formula & space group & functional & result \\
\hline
tetragonal Mo₂Co₅NiAl₄ & I4/mmm, No. 139 & HSE06 hybrid DFT & conventional cell volume (Z = 2) 278.4 Å³ \\
triclinic Cu₄In₃AlSe₈ & P1, No. 1 & r2SCAN+rVV10 & unit cell volume 375.4 Å³; number of formula units Z 1 \\
hexagonal RbNbSi₃O₉ & P-6c2, No. 188 & r2SCAN meta-GGA & conventional cell volume (28 atoms) 402.1 Å³ \\
orthorhombic Mg₃B₄ & Immm, No. 71 & r2SCAN meta-GGA & cell volume 154.6 Å³; number of formula units Z 2 \\
tetragonal Mn₂TiSi & P4/mmm, No. 123 & OFR2 & volume of the conventional unit cell (4 atoms) 47.36 Å³ \\
Mg3Nb2O8 & Cmce & HSE06 hybrid DFT & cell volume V (52 atoms) 624.0 Å³ \\
hexagonal Pd₂RuNiGe₂ & P-6m2, No. 187 & GGA-PBEsol & volume of the conventional unit cell 81.84 Å³; number of atoms in the cell 6 \\
monoclinic AgTh₂(PO₄)₃ & Cc, No. 9 & r2SCAN meta-GGA & cell volume 956.9 Å³; number of formula units Z 4 \\
vysotskite (PdS) & - & GGA-PBE & volume of the unit cell (16 atoms) 282.4 Å³ \\
Li2ZrWO6 & R3 & r2SCAN meta-GGA & volume of the conventional unit cell (hexagonal axes) 321.6 Å³; number of atoms in the cell 30 \\
rhombohedral Po₃P₂ & R-3m, No. 166 & rev-vdW-DF2 & volume of the conventional unit cell (hexagonal axes, Z = 3) 417.2 Å³ \\
trigonal ZrSn₂S₃Se₃ & P3m1, No. 156 & SCAN+rVV10 & unit cell volume 221.1 Å³; number of formula units Z 1 \\
macedonite (PbTiO₃) & - & r2SCAN+rVV10 & cell volume (5 atoms) 63.25 Å³ \\
ordered Hf₀.₅Zr₀.₅O₂ & R-3m, No. 166 & GGA-PBEsol & unit cell volume (hexagonal axes) 193.4 Å³; number of atoms in the cell 18 \\
rhombohedral LaLuPS & R3m, No. 160 & rMS-RPBEl & unit cell volume (hexagonal axes) 280.8 Å³; number of formula units Z 3 \\
rhombohedral Gd₃O₃N & R3m, No. 160 & r2SCAN meta-GGA & volume of the unit cell (hexagonal axes) 308.5 Å³; number of atoms in the cell 21 \\